Calculated properties

Compound, Space group, Theory, Remark, Result
trigonal Mg2Pb4Se5Te, "P3m1, no. 156", vdW-DF, -, unit cell volume 453.1 Å³; number of formula units Z 1
triclinic CuInSe3SnTe, "P1, no. 1", r²SCAN, -, unit cell volume (7 atoms) 198.9 Å³
In2B2N3As, Pmm2, PET-OMat-S (machine-learned potential), -, unit cell volume 111.2 Å³; number of atoms in the cell 8; volume per atom 13.89 Å³
tetragonal CsGeO, "I4/mmm, no. 139", MACE-MPA-0 (machine-learned potential), doubtful: it relaxed to a cell whose proportions differ from the given one's by over 8%, unit cell volume 417.7 Å³; number of atoms in the cell 12
tetragonal Mo2Ti, "I4/mmm, no. 139", GGA-PBEsol, -, unit cell volume (6 atoms) 91.90 Å³; volume per atom 15.32 Å³
orthorhombic Al3GeZr2, "Pmm2, no. 25", GGA-PBEsol, -, unit cell volume (Z = 1) 106.3 Å³
GeBr3, C2/m, r2SCAN+D4, -, unit cell volume (Z = 4) 569.0 Å³
Na3CoB3O7, P-1, PBE+U, -, unit cell volume 348.3 Å³; number of formula units Z 2; volume per atom 12.44 Å³
orthorhombic CsSe6Zr2, "Immm, no. 71", r²SCAN, -, unit cell volume 486.9 Å³; number of formula units Z 2; volume per atom 27.05 Å³
trigonal FeO3Ra, "P-3m1, no. 164", r2SCAN+U, -, unit cell volume 148.8 Å³; number of formula units Z 2; volume per atom 14.88 Å³
W2S3Se, Pm, r2SCAN+D3(BJ), -, unit cell volume 223.8 Å³; number of formula units Z 2
Sc6Hf4C8Bi, R-3m, r²SCAN, -, "unit cell volume (hexagonal axes, 57 atoms) 851.6 Å³"
Li2ZnSi2O6, P2, RPBE, doubtful, unit cell volume (11 atoms) 145.7 Å³
orthorhombic AgB2CuFe2Ni2O10, "Pbam, no. 55", r2SCAN+U, -, unit cell volume 355.3 Å³; number of atoms in the cell 36
rhombohedral Ca2ClN, "R-3m, no. 166", HSE, -, "unit cell volume (hexagonal axes, Z = 3) 228.8 Å³"
PdAl2, Fm-3m, r²SCAN, -, unit cell volume 205.4 Å³; number of formula units Z 4
cubic LaOs4Sb12, "Im-3, no. 204", BLYP, -, unit cell volume (34 atoms) 892.2 Å³; volume per atom 26.24 Å³
cubic FeMnTa2, "Fm-3m, no. 225", PET-OMat-S (machine-learned potential), -, unit cell volume (16 atoms) 229.8 Å³; volume per atom 14.36 Å³
WS2O, P6/mmm, DFT-LDA, -, unit cell volume (Z = 3) 264.5 Å³
monoclinic Ge2SeTe, "Pm, no. 6", GGA-PBEsol, -, unit cell volume 97.81 Å³; number of atoms in the cell 4; volume per atom 24.45 Å³
tetragonal Al5MgPt, "P4/mmm, no. 123", r²SCAN, -, unit cell volume 120.8 Å³; number of formula units Z 1
cubic FrORb, "F-43m, no. 216", r2SCANh, -, unit cell volume (Z = 4) 354.4 Å³; volume per atom 29.53 Å³
rhombohedral HMoO2, "R3m, no. 160", r2SCAN+U, -, unit cell volume (hexagonal axes) 125.9 Å³; number of atoms in the cell 12
triclinic Ag16AtIn16PS15Se15, "P1, no. 1", HSEsol, -, unit cell volume 1645 Å³; number of atoms in the cell 64
triclinic CuO56P16W7, "P-1, no. 2", r2SCAN+U, -, unit cell volume 1044 Å³; number of atoms in the cell 80; volume per atom 13.05 Å³
tetragonal CuHfZr, "I4mm, no. 107", r²SCAN, -, unit cell volume (6 atoms) 113.6 Å³
cubic InPt2U, "Fm-3m, no. 225", GGA-PBEsol, not the ground state, unit cell volume 306.2 Å³; number of formula units Z 4; volume per atom 19.14 Å³
orthorhombic CdSe2Te2Zn3, "Amm2, no. 38", HSE, -, unit cell volume (16 atoms) 439.5 Å³
orthorhombic CdHgTe3Zn, "Pmm2, no. 25", r²SCAN, -, unit cell volume 395.2 Å³; number of atoms in the cell 12; volume per atom 32.93 Å³
monoclinic Ag3GaIn2S6, "C2/m, no. 12", r²SCAN, -, unit cell volume 546.5 Å³; number of atoms in the cell 24
orthorhombic Hf2NZnZr, "Cmcm, no. 63", r²SCAN, -, unit cell volume 330.8 Å³; number of formula units Z 4
orthorhombic PbSn2Te3, "Immm, no. 71", GGA-PBEsol, -, unit cell volume (Z = 2) 382.8 Å³